Computed values

Within HSE06, Al on Si's site next to Zr on Si's site in alpha-quartz SiO2 (P3221) (remark: shallow levels aren't counted) is found to have a lowest stable charge state of -1 e.